First-principles data

[revTPSS] BaHfAs2 (R-3m, no. 166): cell volume V (hexagonal axes) = 312.7 Å³, number of formula units Z = 3